Simulation summary

When Hf1 Pb2 Pd9 in P-3m1, trigonal is calculated with DFT-PBEsol, the mean atomic volume is 16 Å³ per atom.

When CdPaPuO6 in P42nm is calculated with DFT-r2SCAN, the E_hull is 66 meV/atom, the cohesive energy (E_coh) is 6.02 eV atom⁻¹, the calculated density is 8.49 g/cc and the formation energy E_f calculated with spin–orbit coupling (SOC) is -2.986 eV atom⁻¹.

When the Al(111)/Sb2Te3 monolayer junction is calculated with r2SCAN+rVV10 with HSE06 band edges (remark: this method failed a lab check: a barrier's change between two contacts, against spectra), the n-type Schottky barrier is -0.287 eV and the p-type Schottky barrier is 1.02 eV.

We ran rVV10 on Nb1 Se2 Te2 Zr1 in P2/m, monoclinic and found that its lowest q = 0 optical phonon frequency ν_opt (minus sign if imaginary) is 84.87 1/cm.

We ran DFT-r2SCAN on Co2 Zn1 in P-3m1, trigonal and found that its ΔE_f is 0.0 eV atom⁻¹.

We ran DFT-r2SCAN on Cu3 Ru1 Si3 in P63/mmc, hexagonal and found that its calculated density is 6.29 g/cc, its energy above the lowest-energy combination of other phases is 247 meV/atom, its cohesive energy (E_coh) is 4.61 eV atom⁻¹ and its DOS(E_F) is 0.30 per eV per atom.

We ran r2SCAN shifted to the HSE06 gap on Li2AgPO4 in I-42m and found that its long-wavelength index of refraction is 1.70, its electronic contribution to the dielectric constant is 2.90, its n(589 nm) is 1.72, its long-wavelength birefringence is 0.007, its birefringence Δn at 589 nm is 0.008 and its Abbe's number is 57.

When Ge1 Rh2 Sn1 in Pmmn, orthorhombic is calculated with DFT-r2SCAN, the principal component of the electric field gradient at the rhodium site is -6.82 ×10²¹ V/m², the EFG asymmetry (Rh) is 0.70, the principal component of the electric field gradient at the tin site is -9.94 ×10²¹ V/m², the EFG asymmetry (Sn) is 0.97, the principal component of the electric field gradient at the germanium site is 5.60 ×10²¹ V/m² and the EFG asymmetry (Ge) is 0.56.